- Al4LuY3 (#229): r2SCAN+SOC DOS near EF (about ±0.4 eV) 0.392 states/eV per atom, energy of mixing ΔE_mix (reference states: YAl and LuAl, both in space group Pm-3m) 7.348 meV/atom
- Hf4AlC3 (P63/mmc), -0.5% biaxial strain in the (11-20) plane: GGA-PBEsol DOS near EF (about ±0.4 eV) 0.226 states/eV per atom, total energy per atom referenced to zero strain 1.065 meV/atom, avg. in-plane stress (+ = tension) -2.023 GPa
- LaPd9In2 (P4/mmm): GGA-PBEsol DOS near EF (about ±0.4 eV) 0.680 states/eV per atom
- Ge7Ta10 (#162), Sn_Ge center (6-fold site), 1 out of 14: r²SCAN DOS near EF (about ±0.4 eV) 0.458 states/eV per atom
- AuCuTi (#191), 2/2 SL: PBEsol+SOC DOS near EF (about ±0.4 eV) 0.737 states/eV per atom
- BaCuOS (#47): HSE12s DOS near EF (about ±0.4 eV) 0.239 states/eV per atom, energy of mixing ΔE_mix (reference states: BaCuO2 and BaCuS2, both in space group P4/mmm) 240.4 meV/atom
- Cr31Sb (#119): vdW-DF-cx DOS near EF (about ±0.4 eV) 0.896 states/eV per atom
- YbPd2Si2 (I4/mmm): MS-B86bl DOS near EF (about ±0.4 eV) 0.509 states/eV per atom
- tin ditelluride (#205), (111)-plane biaxial strain: -3%: BLYP (remark: doubtful) DOS near EF (about ±0.4 eV) 0.468 states/eV per atom
- Co6MoTi (#123), Al_Co center (next to 8 Co, 2 Mo and 2 Ti), 1 out of 24: GGA-PBEsol DOS near EF (about ±0.4 eV) 0.985 states/eV per atom
- niobium monoboride (#62): rev-vdW-DF2 DOS near EF (about ±0.4 eV) 0.234 states/eV per atom
- CuIn5Pd6 (#12): HSE DOS near EF (about ±0.4 eV) 0.305 states/eV per atom
- MoPdSe4 (#14): HSE DOS near EF (about ±0.4 eV) 0.434 states/eV per atom
- Cu2Si2Sr (#69): GGA-PBEsol DOS near EF (about ±0.4 eV) 0.333 states/eV per atom, G_Hill 61.70 GPa, Young's modulus (Voigt–Reuss–Hill average) 152.1 GPa, Poisson's ratio (Voigt–Reuss–Hill average) 0.232, speed of sound (longitudinal, polycrystalline) 5.761 km/s, isotropic aggregate VS 3.402 km/s
- ScSi8Y7 (#12), small pair separation: r2SCAN+D3(BJ)-ATM DOS near EF (about ±0.4 eV) 0.489 states/eV per atom, E(pair) − E(isolated defects) -0.037 eV
- AlCr (#129), H_i^{0} center, 32-atom supercell: HSE12s DOS near EF (about ±0.4 eV) 0.334 states/eV per atom
- BaGa4Mg (#191): TPSS DOS near EF (about ±0.4 eV) 0.465 states/eV per atom
- Co3Ni6PdSn2 (#164), lattice fixed to that of PdNi6Au3Sn2: rMS-RPBEl DOS near EF (about ±0.4 eV) 0.902 states/eV per atom, spin polarization near the Fermi level -41.89 %, largest local spin magnetic moment μ_spin 2.073 μ_B
- Ag12MgSn3 (#123): GGA-PBEsol DOS near EF (about ±0.4 eV) 0.305 states/eV per atom
- TaWSSe3 (P-3m1): r2SCAN+D3(BJ) DOS near EF (about ±0.4 eV) 0.321 states/eV per atom
- Cu4GaPd7 (#164): HSE12 DOS near EF (about ±0.4 eV) 0.246 states/eV per atom
- ScRhNi4 (F-43m), Co substituting for Ni, 1 in 16: HSE (remark: doubtful: the cells may be in different spin or electronic states, so their differences needn't come from the stated change) DOS near EF (about ±0.4 eV) 0.332 states/eV per atom, spin polarization near the Fermi level -22.36 %, M_tot per cell 13.72 μ_B, largest local spin magnetic moment μ_spin 2.285 μ_B
- TaNb2WC4 (R-3m), R-3m order with 20% unlike pairs: r2SCAN+D3(BJ) DOS near EF (about ±0.4 eV) 0.359 states/eV per atom, energy relative to the R3m ordering with 20% unlike pairs 2.470 meV/atom
- HfRh9V2 (#164): r²SCAN DOS near EF (about ±0.4 eV) 0.672 states/eV per atom